compound, space group, theory, V/N [Å³ per atom]
Zn4SnSiO8, F-43m, rigid-ion Morse (force field), 10.5
Pd2Ni4O9, P-3c1, r2SCAN+U, 9.9
SnAgTeS4, Imma, r2SCAN, 24.0
Tc7C, R-3, r2SCAN, 13.2